Simulation summary

hexagonal CGe$_2$Sn (P-6m2) was studied in r2SCAN, where its cell volume equals 156.3 Å³ and its number of formula units Z equals 2.

cubic ytterbium chromium hydride (Yb$_2$CrH$_6$) (Fm-3m) was studied in r2SCAN, where its unit cell volume equals 347.8 Å³ and its number of atoms in the cell equals 36.

Within r2SCAN, Ta2Si2CGe3 (Cmm2) is found to have a conventional cell volume (Z = 2) of 278.6 Å³ and a volume per atom of 17.41 Å³.

tetragonal lanthanum tantalum nitride (La$_3$Ta$_2$N$_6$) (I4/mmm) was studied in PBE, where its volume of the unit cell equals 337.0 Å³ and its number of formula units Z equals 2.

Within PBEsol, LiNbO3 (Cmcm) is found to have a unit cell volume of 277.3 Å³ and a number of formula units Z of 4.

Within r²SCAN+rVV10, trigonal Sb$_4$Se$_7$Sn (P-3m1) is found to have a unit cell volume (12 atoms) of 325.3 Å³.

Within SevenNet-0 (machine-learned potential), monoclinic GeO$_8$SiSn$_2$ (C2) is found to have a unit cell volume of 423.4 Å³ and a number of formula units Z of 2.

orthorhombic yttrium tin silicide (YSnSi) (Fdd2) was studied in HISS, where its unit cell volume (Z = 8) equals 572.3 Å³ and its volume per atom equals 23.85 Å³.

Ba2AgF6 (Cmce) was studied in r2SCAN, where its unit-cell volume (Z = 4) equals 588.2 Å³.

Within r2SCAN, monoclinic actinium magnesium titanium oxide (Ac$_2$MgTiO$_6$) (P2$_1$/m) is found to have a cell volume (Z = 2) of 255.2 Å³.

orthorhombic strontium lanthanum gold sulfide (SrLaAuS$_3$) (Cmcm) was studied in MACE-MPA-0 (machine-learned potential), where its volume of the conventional unit cell (24 atoms) equals 600.2 Å³ and its volume per atom equals 25.01 Å³.

Within SevenNet-l3i5 (machine-learned potential), CuAl2Se4 (Fd-3m) is found to have a volume of the conventional unit cell (56 atoms) of 1174 Å³.

BeGeN2 (I-42d) was studied in PET-OMAD-S (machine-learned potential), where its unit cell volume equals 147.0 Å³ and its number of formula units Z equals 4.

trigonal Ru-Ir-Ni compound Ru$_3$IrNi$_2$ (P3m1) was studied in AM05, where its unit cell volume equals 75.50 Å³ and its number of atoms in the cell equals 6.

SnGe2SiO8 (Pm) was studied in PBEsol, where its conventional cell volume equals 116.2 Å³ and its number of atoms in the cell equals 12.

tetragonal Pt-Cu compound Pt$_8$Cu (I4/mmm) was studied in PBEsol, where its cell volume V equals 264.0 Å³ and its number of atoms in the cell equals 18.

Nb6AlBi (Pm-3, cubic) was studied in vdW-DF3-opt1, where its unit cell volume (8 atoms) equals 144.5 Å³ and its volume per atom equals 18.07 Å³.

triclinic C$_{13}$H$_{11}$BrN$_2$O (P-1) was studied in r²SCAN+rVV10, where its volume of the unit cell equals 553.8 Å³ and its number of atoms in the cell equals 56.

CdBi2Te2Se2 (C2) was studied in PET-OMat-S (machine-learned potential), where its cell volume V (Z = 2) equals 462.7 Å³ and its volume per atom equals 33.05 Å³.

Within PET-OMAD-S (machine-learned potential), cubic Ba$_4$SeTe$_3$ (Im-3m) is found to have a unit cell volume of 559.9 Å³, a number of atoms in the cell of 16 and a volume per atom of 34.99 Å³.

orthorhombic rhodium hydride (RhH$_2$) (Pnnm) was studied in r2SCAN, where its volume of the conventional unit cell equals 43.98 Å³ and its number of formula units Z equals 2.

Within HSE03, MnPtNi2 (C2/m) is found to have a cell volume (8 atoms) of 106.7 Å³.

monoclinic Cu$_2$OSe (C2) was studied in PET-OMat-S (machine-learned potential), where its cell volume V equals 122.7 Å³ and its number of atoms in the cell equals 8.

Within HSE03, Ti4ZnInC2 (P-6m2) is found to have a conventional cell volume (Z = 1) of 114.5 Å³.

rhombohedral strontium magnesium selenide (SrMgSe$_2$) (R3m) was studied in r2SCAN, where its volume of the conventional unit cell (hexagonal axes, 12 atoms) equals 304.5 Å³.

Within r²SCAN+U, monoclinic manganese gallium oxide (Mn$_3$Ga$_2$O$_8$) (C2/m) is found to have a unit cell volume of 282.4 Å³ and a number of atoms in the cell of 26.

tetragonal chromium platinum cobalt phosphide (CrPt$_4$CoP) (P4/mmm) was studied in r2SCAN, where its volume of the unit cell (Z = 1) equals 102.2 Å³ and its volume per atom equals 14.61 Å³.

SrMgMo6S8 (P1) was studied in r²SCAN+rVV10, where its volume of the unit cell equals 302.2 Å³ and its number of atoms in the cell equals 16.

Within AM05, tetragonal Y-Zr-Pt compound YZrPt (P4/nmm) is found to have a unit-cell volume of 141.5 Å³, a number of formula units Z of 2 and a volume per atom of 23.58 Å³.

orthorhombic Ag$_5$O$_4$P (Pmn2$_1$) was studied in r2SCAN, where its unit cell volume equals 554.0 Å³ and its number of formula units Z equals 4.

Within HSE06, cubic Ti-W compound Ti$_3$W$_5$ (Im-3m) is found to have a volume of the conventional unit cell of 252.2 Å³ and a number of formula units Z of 2.

Within PBE, orthorhombic CaSb$_2$Si$_2$Zr (Imm2) is found to have a volume of the unit cell (Z = 2) of 291.0 Å³.